Calculated properties

Task: estimate the r2SCAN result for Ru5Ga6 (Immm).
Answer: hyperbolic window width 0.00 eV and avg. Im ε_inter for λ from 800 to 2500 nm 29

Task: estimate the PET-MAD-S 1.6 (machine-learned potential) result for AlIn3P4 (P-43m) (-3% uniaxial strain along [111]).
Answer: strain energy per atom 7.656 meV atom⁻¹ and axial stress under uniaxial loading (tensile positive) -3.357 GPa

Q: What does HSE06 give for BeAl2Te4 (I-4) (remark: doubtful)?
A: The average electron effective mass is 1.07 m0.

Task: estimate the LDA result for a Mo atom occupying a Fe lattice site (Mo_Fe) in Nb2V3Fe (R-3m) (1 in 4).
Answer: average DOS within approximately ±0.4 eV of the Fermi level 0.946 states/eV per atom

Task: estimate the r2SCAN with HSE06 band edges result for interstitial H (H_i) in yttrium orthovanadate (YVO4) (Cmcm).
Answer: emission bandwidth at room temperature for hole capture by a center of charge 0 0.76 eV

Q: What does r2SCAN give for La3YSc4O12 (Pm) (remark: without LO-TO splitting)?
A: The top zone-centre optical mode is 668 cm-1.

Q: What does band alignment in G0W0 (on r2SCAN's bands) give for the (01-11) surface of Lu2O2S (P-3m1)?
A: The IP (G0W0, most stable surface) is 6.84 eV and the depth of the G0W0 quasiparticle conduction band edge below the vacuum level is 2.07 eV.

Task: estimate the r2SCAN result for Ba3Zn5Sc2O11 (F-43m).
Answer: Sc quadrupolar coupling magnitude 4.44 MHz and max. NQR freq. (Sc) 0.952 MHz

Q: What does PBEsol+SOC give for Mg2BN2Br (C2/c)?
A: The mean atomic volume is 15.3 Å³ per atom.

Task: estimate the r2SCAN result for PrGa (Cmcm).
Answer: shear modulus 28.1 GPa, elastic modulus 72.1 GPa, ν 0.28, D_calc 6.48 g cm⁻³, bulk modulus −V(∂P/∂V) 55.9 GPa and universal elastic anisotropy (A_U) 0.64

Q: What does HSE06 give for Cs2ZnSn (Cmcm)?
A: The theoretical energy gap is 0.99 eV.

Task: estimate the r2SCAN result for Y4Mg (I4/mmm).
Answer: Y–Mg nearest-neighbor distance 3.33 Å and first-neighbor distance r(Y–Y) 3.54 Å